Calculated properties

NaHSe in C2/m by N12 (remark: doubtful: it includes the strain energy of another functional's geometry) -> structural energy difference relative to the P4/nmm form 29.37 meV/atom